Simulation summary

Crystal & Symmetry & Functional & Energy of formation [eV/atom] \\
\hline
V2ZnSn2 & P4/nmm & r2SCAN & 0.03 \\